Calculated properties

Gd2Co7-type Th₂Fe₇ by DFT-r2SCAN -> cell volume V (hexagonal axes) 863.5 Å³, number of formula units Z 6, volume per atom 15.99 Å³
AlSn2Bi (space group P-3) by r2SCAN+rVV10 -> cell volume V (Z = 20) 2462 Å³
Cs2SrCd2S4 (space group C2/m) by WC -> cell volume V (Z = 2) 527.7 Å³
Ni₂PtAl₃ (space group P4/mmm, no. 123) by DFT-r2SCAN -> cell volume V (6 atoms) 75.78 Å³, volume per atom 12.63 Å³
Na₂Fe₃(PO₄)₃ (space group C2/c, no. 15) by r2SCAN+U -> cell volume V (80 atoms) 878.4 Å³
Cs3SrPb2Cl9 (space group P-3m1) by PET-OMAD-S (machine-learned potential) -> cell volume V (Z = 1) 535.1 Å³
CuZn32Se32 (space group R3m) by DFT-r2SCAN -> cell volume V (hexagonal axes, 195 atoms) 4430 Å³
AgLaPd₂Al₂ (space group P3̄m1, no. 164) by DFT-HSE06 -> cell volume V 117.2 Å³, number of atoms in the cell 6, volume per atom 19.53 Å³
Ca₂PdAu (space group Fm3̄m, no. 225) by AM05 -> cell volume V (Z = 4) 353.3 Å³, volume per atom 22.08 Å³
RbGaMoI₇ (space group Cmc2₁, no. 36) by r2SCAN+rVV10 -> cell volume V 1574 Å³, number of atoms in the cell 40, volume per atom 39.35 Å³
MgZnTe2 (space group P3m1) by DFT (LDA) -> cell volume V 120.2 Å³, number of formula units Z 1
Ba₄Ag₃Ge₂₀ (space group Pm3̄n, no. 223) by DFT (LDA) -> cell volume V (Z = 2) 1221 Å³